Compound & Symmetry & Case & Method & Upper cut-off frequency enclosing 50% of the integrated spectral thermal conductivity κ(ω) for 100 nm grains [1/cm] & Upper cut-off frequency enclosing 90% of the integrated spectral thermal conductivity κ(ω) for 100 nm grains [1/cm] \\
\hline
V(PO4)F & C2/c & at 300 K & r²SCAN+U & 101 & 339 \\
rhombohedral titanium iron antimonide (Ti$_2$Fe$_3$Sb$_2$) & R3m, rhombohedral & T = 600 K & r2SCAN meta-GGA & 89 & 203 \\
MnSc2HfS6 & R3 & at 300 K & r2SCAN meta-GGA & 56 & 206 \\
Ga2Te3 & Imm2 & at 300 K & r²SCAN+rVV10 & 44 & 78 \\
MgMnSbO6 & P-31c & at 300 K & r²SCAN+U & 94 & 231 \\
monoclinic barium copper chromium selenide (BaCuCrSe$_3$) & P2$_1$/m, monoclinic & T = 600 K & r2SCAN meta-GGA & 40 & 116 \\
monoclinic barium strontium calcium sulfide (Ba$_2$SrCaS$_4$) & P2/m, monoclinic & T = 300 K & r²SCAN+rVV10 & 60 & 134 \\
hexagonal K$_2$Si$_4$O$_9$ & P6$_3$/m, hexagonal & T = 300 K & r2SCAN meta-GGA & 102 & 413 \\
Ba2HfSe2S2 & I4/mmm & at 300 K & r²SCAN+rVV10 & 63 & 157 \\
monoclinic Be$_2$Si$_2$As$_3$P & C2, monoclinic & T = 300 K & r2SCAN meta-GGA & 108 & 174 \\
NdSBr & P21/c & at 600 K & r²SCAN+rVV10 & 58 & 252 \\
rhombohedral potassium erbium sulfide (KErS$_2$) & R-3m, rhombohedral & T = 300 K & r²SCAN+rVV10 & 76 & 139 \\